Simulation summary

compound	space group	method	effective density of states in the valence band at 300 K [cm^-3]	valence-band separation Ev1 − Ev2 within the VBM spin channel [eV]	E_VBM − E_VBM(opposite spin) [eV]
rhombohedral MnFe2Sb2(PO4)6	R-3	r2SCAN+U	4.3e+20	0.00	0.24